DFT results

## Y5Mo2C7 (Cmmm)
DFT (r2SCAN) results
average Bader charge of Y: 1.72 e
average Bader charge of Mo: 0.78 e
average Bader charge of C: -1.45 e

## Zn6CuFe (P4/mmm)
DFT (r2SCAN) results
largest sphere-integrated spin magnetisation: 2.56 μB

## Ac2IF5 (Immm)
DFT (r2SCAN) results
energy above the hull (EAH): 38 meV atom⁻¹
E_coh: 5.69 eV per atom
volumetric mass density: 6.64 g/cm³
ΔHf (incl. SOC): -4.093 eV per atom

## C14H18Cl2N2O2 (P-1)
r2SCAN+rVV10 results
energy above the hull (EAH): 190 meV atom⁻¹
E_coh: 4.67 eV per atom
volumetric mass density: 1.52 g/cm³

## TiCr2Na3Te6 (C2/m)
hybrid DFT (HSE06) results
theoretical VBM–CBM gap: 0.53 eV

## Ta3TiC4 (Pm-3m)
DFT (r2SCAN) results
net spin moment: 0.00 μ_B/atom

## MnB2 (P6/mmm)
WC results
net spin moment: 0.00 μ_B/atom
measured: saturation moment per atom = 0.0633 μB (AlB2 type)

## Sn2Al3CuCa3 (P-62m)
DFT (r2SCAN) results
mean imaginary part of the interband dielectric function from 800 to 2500 nm: 35

## IrCr (Pmma)
DFT (r2SCAN) results
remark: metallic, and in good metals electrons carry most of the heat
Pugh's ductility index (B/G): 1.65
longitudinal wave speed cL: 5.29 km/s
transverse elastic wave velocity vt: 3.06 km/s
mean sound velocity vm: 3.40 km/s
Debye temperature TD: 425 K
glass limit of κ_lat: 1.1 W m-1 K-1

## CoAsS (Pmn2_1), p-type transport
HSE06 + SOC results
S (300 K, doping 1e+18 cm⁻³): 429 uV/K
S (300 K, doping 1e+19 cm⁻³): 239 uV/K
S (300 K, doping 1e+20 cm⁻³): 90 uV/K
S (300 K, doping 1e+21 cm⁻³): 18 uV/K

## GaCu2Se3 (Imm2)
DFT (r2SCAN) results
remark: metallic, and in good metals electrons carry most of the heat
Pugh's ductility index (B/G): 2.84
longitudinal wave speed cL: 4.31 km/s
transverse elastic wave velocity vt: 2.11 km/s
mean sound velocity vm: 2.37 km/s
Debye temperature TD: 255 K
glass limit of κ_lat: 0.62 W m-1 K-1

## SnPt5P (P4/mmm)
MACE-MPA-0 (machine-learned potential) results
average volume per atom: 16.2 Å³ per atom

## CaSnSiO5 (C2/c)
DFT (LDA) results
theoretical VBM–CBM gap: 3.68 eV

## Ca2TiTaO6 (C2/m)
r2SCAN+U results
second-order elastic constant C11: 275 GPa
second-order elastic constant C12: 106 GPa
second-order elastic constant C13: 146 GPa
second-order elastic constant C22: 280 GPa
second-order elastic constant C23: 106 GPa
second-order elastic constant C33: 310 GPa

## Cs3SbBr6 (P4_2/m)
r2SCAN+rVV10 results
pressure derivative of the band gap: -34.1 meV/GPa
theoretical band gap volume deformation potential: 0.56 eV
theoretical direct band gap deformation potential ∂Eg,dir/∂ln V: 0.27 eV
bulk modulus of elasticity: 16.3 GPa

## SrTiAs2O8 (C2/m)
DFT (r2SCAN) results
energy above the hull (EAH): 14 meV atom⁻¹
E_coh: 5.18 eV per atom
volumetric mass density: 4.13 g/cm³

## Rh6Ga5 (Immm)
DFT (r2SCAN) results
ωp: 5.39 eV
root-mean-square Fermi velocity: 7.35 ×10⁵ m/s
ρ0 × λ: 12.9 ×10⁻¹⁶ Ω m²
ħω_p,min: 5.17 eV
maximum plasma frequency: 5.53 eV
ρ × λ (best axis): 12.1 ×10⁻¹⁶ Ω m²

## ordered ZnSe0.25S0.75 (P-43m), vacant sulfur site
DD-RSH-CAM results
(2+/0) level relative to the valence band maximum: 1.95 eV
(2+/0) level's depth below the conduction band minimum: 1.80 eV
acceptor ionization energy (0/-): 2.99 eV
(0/-) level's depth below the conduction band minimum: 0.75 eV
(-/2-) level relative to the valence band maximum: 3.29 eV
(-/2-) level's depth below the conduction band minimum: 0.46 eV

## MgNa4Si2Se6 (C2), p-type transport
HSE06 + SOC results
maximum power factor per unit relaxation time (PF/τ) at 300 K: 11 ×10¹⁰ W/(m K² s)
maximum power factor per unit relaxation time (PF/τ) at 600 K: 18 ×10¹⁰ W/(m K² s)
maximum power factor per unit relaxation time (PF/τ) at 900 K: 20 ×10¹⁰ W/(m K² s)

## Y2AuMg (Fm-3m), on the lattice of Y2AuZn
DFT-PBEsol results
density of electronic states g(E) within roughly 0.2 eV on either side of the Fermi level: 0.863 states/eV per atom
mean Fermi speed: 3.321 10⁵ m/s
Hill-averaged shear modulus GH: 31.35 GPa
E_Hill: 84.30 GPa
elastic stiffness c11: 113.8 GPa
elastic stiffness c12: 78.69 GPa

## GaCu2Pd4Y (R-3m)
PET-OMAD-S (machine-learned potential) results
frequency of the lowest Γ-point optical mode (negative values denote imaginary frequencies): 66.16 1/cm

## C34H32CoN6O6 (P-1)
r2SCAN+rVV10 results
hole effective mass at 6° from [011]: 22 m₀

## RuLu2 (I4/mcm)
DFT (r2SCAN) results
average volume per atom: 22.4 Å³ per atom

## rhombohedral MgTiO3(0001) with a cubic PtSn2(111) overlayer
r2SCAN+rVV10 results
remark: this method failed a lab check: work of separation
work of separation per unit area: 0.63 J/m²